Simulation summary

| Crystal | Space group | Case | Method | Remark | Result |
|---|---|---|---|---|---|
| Y3AlGe3 | Cmcm | - | r²SCAN | - | Y 4d electron count per atom (filled states) 2.1; yttrium 4d band centre (filled states only, Fermi level at zero) -2.06 eV; Al 3p electron count per atom (filled states) 2.1; aluminum 3p band centre (filled states only, Fermi level at zero) -3.38 eV; Ge 4s electron count per atom (filled states) 1.3; germanium 4s band centre (filled states only, Fermi level at zero) -8.79 eV |
| MgAl2Te4 | I-4, No. 82 | - | r²SCAN | signs depend on the cell's orientation | d14 (SHG) 27.2 pm/V; d31 (SHG) -6.88 pm/V |
| K2MnSnI6 | R-3, No. 148 | - | HSE | - | computed smallest direct gap 2.65 eV; computed Eg (with SOC) 2.50 eV |
| Dy3AgGeS7 | P63, No. 173 | Zr incorporated on the Dy sublattice, Δμ at the growth limit of lowest defect ΔHf | r2SCAN with HSE06 band edges | - | midgap formation energy 0.98 eV |
| BCN | Cc, No. 9 | - | HSE | - | volume 11 Å^3/atom |
| BaSrMgGa | F-43m, No. 216 | - | r²SCAN | - | modulus of rigidity 14.2 GPa; E 35.3 GPa; Poisson's ratio ν 0.24; mass density 3.81 g/cm^3; bulk modulus −V(∂P/∂V) 22.9 GPa; elastic anisotropy index Aᵁ 1.5 |
| La9B3C6I5 | Pmmn, No. 59 | - | r²SCAN | - | N_5d(EF) of La in states/(eV·La atom) 0.72; N_4f(EF) of La in states/(eV·La atom) 0.13; N_2p(EF) of B in states/(eV·B atom) 0.20; N_2p(EF) of C in states/(eV·C atom) 0.12; N_5p(EF) of I in states/(eV·I atom) 0.028 |
| Ag2Ru2O7 | C2/m, No. 12 | - | r²SCAN | - | hull distance 40 meV/atom; cohesive energy 4.17 eV atom⁻¹; mass density 5.21 g/cm^3 |
| C9H5BrO2 | P21 | - | r2SCAN+rVV10 | - | C 2p electron count per atom (filled states) 2.7; occupied C 2p band center relative to the valence band maximum -5.00 eV; H 1s electron count per atom (filled states) 0.7; occupied H 1s band center relative to the valence band maximum -5.93 eV; O 2p electron count per atom (filled states) 4.4; occupied O 2p band center relative to the valence band maximum -3.85 eV |
| Sr2MgSb2 | Cmc21, No. 36 | native Sr interstitial | r2SCAN+rVV10 with HSE06 band edges | - | trap level Et − Ev (+2/+1) 1.28 eV; trap depth Ec − Et (+2/+1) 0.08 eV; trap level Et − Ev (+1/0) 1.34 eV; trap depth Ec − Et (+1/0) 0.02 eV |
| thallium iron trichloride | C2/m, No. 12 | - | HSE | - | max abs(m) in Fe atomic spheres 3.48 μB |
| hexagonal lanthanum sesquioxide | - | N incorporated on the O sublattice paired with Zr incorporated on the La sublattice | HSE | a level of Zr_La(0) may be missing | complex binding energy for neutral pair from neutral constituents (positive = bound) 3.00 eV |